1. LiLuF4 (I41/a): r2SCAN+rVV10 cell volume V (24 atoms) 270.7 Å³, volume per atom 11.28 Å³
2. CdCu2GeTe4 (C2): r2SCAN cell volume V 460.1 Å³, number of formula units Z 2, volume per atom 28.76 Å³
3. Y2Ca3Sb4 (P41212): r2SCAN cell volume V 1077 Å³, number of atoms in the cell 36, volume per atom 29.93 Å³
4. HfTa3B8 (P6/mmm): PBEsol cell volume V (Z = 1) 110.4 Å³, volume per atom 9.197 Å³
5. CaSrHf2O6 (P4/mmm): PBEsol cell volume V 137.7 Å³, number of atoms in the cell 10, volume per atom 13.77 Å³
6. Ca2ZrTiO6 (Amm2): PBE cell volume V 278.2 Å³, number of formula units Z 2, volume per atom 13.91 Å³
7. La11Zn4In9 (Cmmm): r2SCAN cell volume V (48 atoms) 1370 Å³
8. Fe4MnSc (F-43m): HSE12s cell volume V 393.5 Å³, number of formula units Z 4